Simulation summary

According to DFT (r2SCAN), LaFeSi (Pnma) has a number of electrons in occupied 3p states per Si atom of 3.0 and a centroid of the occupied Si 3p PDOS (EF = 0) of -2.63 eV. According to SCAN0, ordered Cu3VS2Te1.5Se0.5 (Cm, #8) (remark: doubtful: it includes the strain energy of another functional's geometry) has an alloy formation enthalpy from the Cmm2 parent compounds Cu3VS2Te2 and Cu3VS2Se2 of 0.023 meV per atom.